At the r²SCAN level, Cu4CoI5 in P1, no. 1 shows a conventional cell volume (10 atoms) of 273.7 Å³.
At the r²SCAN level, scheelite-type AgIO4 shows a unit cell volume of 341.0 Å³ and a number of formula units Z of 4.
At the GGA-PBEsol level, Zr2TiPd4Sb4 in I-42m, no. 121 shows a cell volume V (22 atoms) of 480.3 Å³.
At the r²SCAN level, TiNbCN in P4/mmm, no. 123 shows a volume of the unit cell (Z = 1) of 41.76 Å³.
According to r²SCAN, LiNb3N4 in Pnnm, no. 58 has a volume of the unit cell of 162.6 Å³ and a number of formula units Z of 2.
According to r2SCAN+rVV10, Sc2PTe in R-3m has a volume of the unit cell (hexagonal axes) of 260.2 Å³ and a number of formula units Z of 3.
At the r²SCAN level, La2Pt2SiAs in Imm2, no. 44 shows a conventional cell volume of 270.1 Å³, a number of formula units Z of 2 and a volume per atom of 22.51 Å³.
At the r²SCAN level, Ag5InO4 in P2/m, no. 10 shows a volume of the unit cell (Z = 1) of 138.8 Å³.
At the GGA-PBE level, Sc2HfCo in Cmcm, no. 63 shows a cell volume V (16 atoms) of 317.4 Å³.
At the HSE level, TaB2 in P63/mmc, no. 194 shows a cell volume V (12 atoms) of 116.2 Å³ and a volume per atom of 9.682 Å³.
According to r2SCAN+SOC, Li3AgI4 in I-42m, no. 121 has a unit cell volume (16 atoms) of 536.2 Å³.
According to Tersoff (force field), α-cristobalite SiO2 in P41212, no. 92 has a unit cell volume of 183.7 Å³, a number of formula units Z of 4 and a volume per atom of 15.31 Å³.
According to MS-B86bl, TiCrMo in Imma, no. 74 has a unit cell volume (12 atoms) of 180.0 Å³.
At the HSE03 level, Rh2NiInC in P4/mmm shows a conventional cell volume (Z = 1) of 63.88 Å³ and a volume per atom of 12.78 Å³.
According to r²SCAN, Mg2Pd5Al in Pbam, no. 55 has a conventional cell volume of 238.1 Å³ and a number of formula units Z of 2.
At the r²SCAN level, Nb7Te6 in P-1, no. 2 shows a volume of the unit cell of 1239 Å³ and a number of atoms in the cell of 52.
At the SevenNet-0 (machine-learned potential) level, CoV2 in Fm-3m, no. 225 shows a unit cell volume of 170.3 Å³ and a number of formula units Z of 4.
According to GGA-PBEsol, KBrF6 in R-3m, no. 166 has a unit-cell volume (hexagonal axes, Z = 3) of 369.9 Å³ and a volume per atom of 15.41 Å³.
According to r2SCAN+rVV10, Mn2NiBe in P4mm has a unit cell volume (12 atoms) of 132.6 Å³ and a volume per atom of 11.05 Å³.
At the r²SCAN level, RbAuN4 in I4/mmm, no. 139 shows a unit cell volume (Z = 2) of 326.9 Å³.
According to DFT-LDA, TiCoNi2Si2 in Pmc21, no. 26 has a volume of the unit cell (12 atoms) of 139.7 Å³.
According to r²SCAN, W7Mo in R-3m has a volume of the conventional unit cell (hexagonal axes) of 762.2 Å³, a number of formula units Z of 6 and a volume per atom of 15.88 Å³.
At the r2SCAN0 level, Ca5Hg7O12 in C2/c shows a volume of the unit cell of 1638 Å³ and a number of atoms in the cell of 96.
At the HSE level, La4SiGeS2 in I-4m2, no. 119 shows a unit cell volume of 448.0 Å³, a number of formula units Z of 2 and a volume per atom of 28.00 Å³.
At the WC level, Li3Ga2AlS5O in Cm shows a unit-cell volume (Z = 2) of 363.2 Å³.
At the r²SCAN level, As8P8Te4 in P21/c, no. 14 shows a volume of the conventional unit cell of 1159 Å³ and a number of formula units Z of 2.
According to GGA-PBEsol, MnPt7 in I4/mmm, no. 139 has a unit cell volume of 236.2 Å³ and a number of atoms in the cell of 16.
According to MACE-MPA-0 (machine-learned potential), Sr2HfNbSe6 in P4/mmm, no. 123 has a cell volume of 272.1 Å³ and a number of atoms in the cell of 10.
According to r²SCAN, YHfRe4 in P63mc has a unit cell volume of 213.8 Å³, a number of atoms in the cell of 12 and a volume per atom of 17.82 Å³.
According to optB86b-vdW, LiGaP2S6 in P312 has a unit cell volume (10 atoms) of 199.7 Å³.
According to SevenNet-0 (machine-learned potential), Ac2Cd2AsPO2 in Imma, no. 74 has a cell volume (Z = 4) of 701.6 Å³.
According to r²SCAN, LaNi in Cmcm, no. 63 has a unit cell volume of 181.8 Å³ and a number of atoms in the cell of 8.